Computed values

MACE-MPA-0 (machine-learned potential) run on Zn2AuAl (P4/mmm) finished: elastic modulus C44 = 9.55 GPa, ν (Hill average) = 0.414
r²SCAN run on trigonal Al3Ga2InSb6 (P3m1, trigonal), -2% (11-20) biaxial strain finished: strain energy Es = 8.586 meV atom⁻¹, average in-plane stress (tensile positive) = -2.315 GPa
r2SCAN + SOC run on Cs2BeF4 (Pnma) finished: valence-band spin splitting Δv = 0.00 meV, spin-splitting parameter α of the valence band = 0.00 eV Å, spin-orbit-induced spin splitting in the conduction band = 0.00 meV, conduction-band spin-splitting coefficient α = 0.00 eV Å
r2SCAN+rVV10 run on tetragonal AlMo4V5 (P4/mmm, tetragonal) finished: modulus of rigidity = 77 GPa, modulus of elasticity = 205 GPa
PBEsol run on tetragonal BeLiSb (P4/nmm, tetragonal) finished: lowest zone-center optical phonon frequency (negative if imaginary) = 59.83 cm^-1
r²SCAN run on hexagonal Mg6ScCa (P-6m2, hexagonal) (remark: metallic, and in good metals electrons carry most of the heat) finished: carrier thermal conductivity at 300 K according to the Wiedemann–Franz law = 42 W/mK, B/G = 2.17, compressional wave velocity = 5.64 km/s, transverse speed of sound = 3.01 km/s, Debye sound velocity vD = 3.37 km/s, Debye temperature = 344 K, amorphous limit of the lattice thermal conductivity = 0.77 W/mK
r2SCAN with the coupling to phonons run on Y2MgCu2 (P4/mbm) finished: linear specific heat coefficient γel (r2SCAN, incl. any SOC correction) = 22.63 mJ/(mol K²)
r2SCAN with HSE06 band edges run on monoclinic TiGe2O6 (C2/c, monoclinic), Cl_O, 8f (0.13, 0.52, 0.44), growth conditions giving the lowest defect formation energy (remark: further charges may be stable) finished: defect formation energy of the +1 charge state for EF at the valence band edge = -2.33 eV